Calculated properties

formula, space group, theory, result
TiIn, #123, PET-OMAD-S (machine-learned potential), lowest zone-centre optic mode frequency (negative when imaginary) 168.4 cm^-1; directionally averaged linear coefficient of thermal expansion (CTE) at 300 K 8.394 ppm/K; Grüneisen coefficient at a temperature of 300 K 1.153; constant-pressure heat capacity at 300 K 47.76 J/(mol K); entropy (298.15 K) 67.52 J/(mol K)
Ba2RhPd3Ge4, #115, r²SCAN, distance to the convex hull 72 meV atom⁻¹; cohesive energy 4.41 eV per atom; DOS at the Fermi level 0.59 per eV per atom; γ_bare 13.8 mJ/(mol K²); crystallographic density Dx 7.82 g/cm^3
BaPdScS3, #63, r²SCAN, distance to the convex hull 119 meV atom⁻¹; cohesive energy 4.90 eV per atom; DOS at the Fermi level 0.60 per eV per atom; γ_bare 8.52 mJ/(mol K²); crystallographic density Dx 4.86 g/cm^3
Ag3IrI2Cl6, #12, r2SCAN+rVV10, distance to the convex hull 30 meV atom⁻¹; cohesive energy 2.89 eV per atom; DOS at the Fermi level 0.70 per eV per atom; γ_bare 19.7 mJ/(mol K²); crystallographic density Dx 5.51 g/cm^3; formation energy with SOC -0.568 eV per atom